DFT results

Pt2BaP [I4_1/amd] / r2SCAN+rVV10 / convex hull distance ΔE_hull: 22 meV atom⁻¹ / energy of cohesion: 5.49 eV/atom / N(E_F): 0.30 per eV per atom / band value of the electronic specific heat coefficient: 2.88 mJ/(mol K²) / crystal density: 8.97 g/cc / formation energy with SOC: -0.953 eV/atom
YZrPt6 [P4/mmm] / r2SCAN / convex hull distance ΔE_hull: 0.0 meV atom⁻¹ / energy of cohesion: 6.59 eV/atom / N(E_F): 0.40 per eV per atom / band value of the electronic specific heat coefficient: 7.60 mJ/(mol K²) / crystal density: 16.78 g/cc / formation energy with SOC: -1.069 eV/atom
Pt8NiMn2 [C2/m] / r2SCAN / convex hull distance ΔE_hull: 78 meV atom⁻¹ / energy of cohesion: 5.47 eV/atom / N(E_F): 0.80 per eV per atom / band value of the electronic specific heat coefficient: 20.7 mJ/(mol K²) / crystal density: 17.68 g/cc / formation energy with SOC: -0.313 eV/atom
MnHf2 [P-3m1] / r2SCAN / convex hull distance ΔE_hull: 182 meV atom⁻¹ / energy of cohesion: 5.23 eV/atom / N(E_F): 0.39 per eV per atom / band value of the electronic specific heat coefficient: 2.73 mJ/(mol K²) / crystal density: 11.74 g/cc / formation energy with SOC: 0.084 eV/atom
Au2CuTa [P4mm] / r2SCAN / convex hull distance ΔE_hull: 88 meV atom⁻¹ / energy of cohesion: 4.69 eV/atom / N(E_F): 0.61 per eV per atom / band value of the electronic specific heat coefficient: 5.80 mJ/(mol K²) / crystal density: 16.51 g/cc / formation energy with SOC: -0.025 eV/atom
MoHf [Imma] / r2SCAN / convex hull distance ΔE_hull: 47 meV atom⁻¹ / energy of cohesion: 6.07 eV/atom / N(E_F): 0.83 per eV per atom / band value of the electronic specific heat coefficient: 3.94 mJ/(mol K²) / crystal density: 12.37 g/cc / formation energy with SOC: -0.083 eV/atom
LiPdF6 [R-3] / r2SCAN / convex hull distance ΔE_hull: 0.0 meV atom⁻¹ / energy of cohesion: 3.10 eV/atom / N(E_F): 0.63 per eV per atom / band value of the electronic specific heat coefficient: 11.84 mJ/(mol K²) / crystal density: 4.07 g/cc
Ag2CoSc6 [Amm2] / r2SCAN / convex hull distance ΔE_hull: 63 meV atom⁻¹ / energy of cohesion: 3.99 eV/atom / N(E_F): 0.96 per eV per atom / band value of the electronic specific heat coefficient: 20.34 mJ/(mol K²) / crystal density: 4.80 g/cc
CuPdTi [I4mm] / r2SCAN / convex hull distance ΔE_hull: 13 meV atom⁻¹ / energy of cohesion: 4.67 eV/atom / N(E_F): 0.52 per eV per atom / band value of the electronic specific heat coefficient: 3.69 mJ/(mol K²) / crystal density: 8.49 g/cc
GaZnNi2 [P4/mmm] / r2SCAN / convex hull distance ΔE_hull: 11 meV atom⁻¹ / energy of cohesion: 3.73 eV/atom / N(E_F): 0.65 per eV per atom / band value of the electronic specific heat coefficient: 6.16 mJ/(mol K²) / crystal density: 8.92 g/cc
Pt3RhCa2As4 [P-4m2] / r2SCAN / convex hull distance ΔE_hull: 125 meV atom⁻¹ / energy of cohesion: 4.61 eV/atom / N(E_F): 0.61 per eV per atom / band value of the electronic specific heat coefficient: 14.5 mJ/(mol K²) / crystal density: 9.37 g/cc / formation energy with SOC: -0.781 eV/atom
InZrY2O [P4/mmm] / r2SCAN / convex hull distance ΔE_hull: 141 meV atom⁻¹ / energy of cohesion: 5.27 eV/atom / N(E_F): 0.50 per eV per atom / band value of the electronic specific heat coefficient: 5.95 mJ/(mol K²) / crystal density: 6.42 g/cc
Y4SiSbTe2 [P2/m] / r2SCAN+rVV10 / convex hull distance ΔE_hull: 11 meV atom⁻¹ / energy of cohesion: 5.19 eV/atom / N(E_F): 0.26 per eV per atom / band value of the electronic specific heat coefficient: 4.88 mJ/(mol K²) / crystal density: 5.57 g/cc / formation energy with SOC: -1.435 eV/atom
V3N2 [R-3c] / r2SCAN / convex hull distance ΔE_hull: 47 meV atom⁻¹ / energy of cohesion: 5.87 eV/atom / N(E_F): 0.70 per eV per atom / band value of the electronic specific heat coefficient: 8.20 mJ/(mol K²) / crystal density: 6.18 g/cc
Al3Sc5Sr [P6_3/mcm] / r2SCAN / convex hull distance ΔE_hull: 148 meV atom⁻¹ / energy of cohesion: 3.84 eV/atom / N(E_F): 0.84 per eV per atom / band value of the electronic specific heat coefficient: 17.82 mJ/(mol K²) / crystal density: 3.14 g/cc
CuNiSrSi [P-3m1] / r2SCAN / convex hull distance ΔE_hull: 10 meV atom⁻¹ / energy of cohesion: 4.16 eV/atom / N(E_F): 0.38 per eV per atom / band value of the electronic specific heat coefficient: 3.56 mJ/(mol K²) / crystal density: 5.24 g/cc
PdRuCa2N [P4/mmm] / r2SCAN / convex hull distance ΔE_hull: 105 meV atom⁻¹ / energy of cohesion: 4.46 eV/atom / N(E_F): 0.41 per eV per atom / band value of the electronic specific heat coefficient: 4.80 mJ/(mol K²) / crystal density: 5.51 g/cc
BiGaPd6 [P4/mmm] / r2SCAN / convex hull distance ΔE_hull: 7 meV atom⁻¹ / energy of cohesion: 4.08 eV/atom / N(E_F): 0.27 per eV per atom / band value of the electronic specific heat coefficient: 5.04 mJ/(mol K²) / crystal density: 11.97 g/cc / formation energy with SOC: -0.338 eV/atom
RhRuP [F-43m] / r2SCAN / convex hull distance ΔE_hull: 49 meV atom⁻¹ / energy of cohesion: 5.65 eV/atom / N(E_F): 0.93 per eV per atom / band value of the electronic specific heat coefficient: 6.57 mJ/(mol K²) / crystal density: 9.33 g/cc
La3YSb2 [Immm] / r2SCAN+rVV10 / convex hull distance ΔE_hull: 29 meV atom⁻¹ / energy of cohesion: 4.81 eV/atom / N(E_F): 0.86 per eV per atom / band value of the electronic specific heat coefficient: 12.12 mJ/(mol K²) / crystal density: 6.50 g/cc / formation energy with SOC: -1.040 eV/atom
Au6RhMg5 [Immm] / r2SCAN / convex hull distance ΔE_hull: 32 meV atom⁻¹ / energy of cohesion: 3.38 eV/atom / N(E_F): 0.33 per eV per atom / band value of the electronic specific heat coefficient: 9.4 mJ/(mol K²) / crystal density: 11.46 g/cc / formation energy with SOC: -0.516 eV/atom
Hf4C2BiSb [P-6m2] / r2SCAN / convex hull distance ΔE_hull: 45 meV atom⁻¹ / energy of cohesion: 6.43 eV/atom / N(E_F): 0.39 per eV per atom / band value of the electronic specific heat coefficient: 7.44 mJ/(mol K²) / crystal density: 12.51 g/cc / formation energy with SOC: -0.739 eV/atom
CuSrN [P4_2/mmc] / r2SCAN / convex hull distance ΔE_hull: 28 meV atom⁻¹ / energy of cohesion: 4.01 eV/atom / N(E_F): 0.02 per eV per atom / band value of the electronic specific heat coefficient: 0.15 mJ/(mol K²) / crystal density: 5.28 g/cc
ScRuGa [Imma] / r2SCAN / convex hull distance ΔE_hull: 37 meV atom⁻¹ / energy of cohesion: 5.02 eV/atom / N(E_F): 0.57 per eV per atom / band value of the electronic specific heat coefficient: 4.02 mJ/(mol K²) / crystal density: 7.29 g/cc
GaRuV [I4mm] / r2SCAN / convex hull distance ΔE_hull: 79 meV atom⁻¹ / energy of cohesion: 4.99 eV/atom / N(E_F): 0.41 per eV per atom / band value of the electronic specific heat coefficient: 2.91 mJ/(mol K²) / crystal density: 9.09 g/cc
InRu5V4 [P4/mmm] / r2SCAN / convex hull distance ΔE_hull: 6 meV atom⁻¹ / energy of cohesion: 5.56 eV/atom / N(E_F): 0.85 per eV per atom / band value of the electronic specific heat coefficient: 20.0 mJ/(mol K²) / crystal density: 9.73 g/cc
VTa [P6_3/mmc] / r2SCAN / convex hull distance ΔE_hull: 23 meV atom⁻¹ / energy of cohesion: 6.40 eV/atom / N(E_F): 0.64 per eV per atom / band value of the electronic specific heat coefficient: 3.02 mJ/(mol K²) / crystal density: 12.2 g/cc / formation energy with SOC: -0.090 eV/atom
ZrY3N4 [Cmmm] / r2SCAN / convex hull distance ΔE_hull: 6 meV atom⁻¹ / energy of cohesion: 6.62 eV/atom / N(E_F): 0.15 per eV per atom / band value of the electronic specific heat coefficient: 2.80 mJ/(mol K²) / crystal density: 6.21 g/cc
Au6Cu6Y [Immm] / r2SCAN / convex hull distance ΔE_hull: 0.0 meV atom⁻¹ / energy of cohesion: 3.96 eV/atom / N(E_F): 0.32 per eV per atom / band value of the electronic specific heat coefficient: 9.8 mJ/(mol K²) / crystal density: 13.55 g/cc / formation energy with SOC: -0.274 eV/atom
CoFeSi [P6_3/mmc] / r2SCAN / convex hull distance ΔE_hull: 142 meV atom⁻¹ / energy of cohesion: 4.93 eV/atom / N(E_F): 0.63 per eV per atom / band value of the electronic specific heat coefficient: 4.47 mJ/(mol K²) / crystal density: 7.12 g/cc
Ca2As [I4/mmm] / r2SCAN+rVV10 / convex hull distance ΔE_hull: 47 meV atom⁻¹ / energy of cohesion: 3.63 eV/atom / N(E_F): 0.20 per eV per atom / band value of the electronic specific heat coefficient: 1.41 mJ/(mol K²) / crystal density: 3.19 g/cc
Ba3In2Sn4 [C2/m] / r2SCAN / convex hull distance ΔE_hull: 20 meV atom⁻¹ / energy of cohesion: 3.34 eV/atom / N(E_F): 0.13 per eV per atom / band value of the electronic specific heat coefficient: 2.70 mJ/(mol K²) / crystal density: 5.96 g/cc / formation energy with SOC: -0.683 eV/atom